Mg4Te3Se (P-4m2) by r²SCAN+rVV10 => electron density of states mass 0.25 m_e, effective density of conduction states at 300 K 3.2e+18 per cm³, distance to the next conduction band 0.57 eV, hole mass 1.0 m_e, hole density of states mass 3.0 m_e, effective density of valence states at 300 K 1.3e+20 per cm³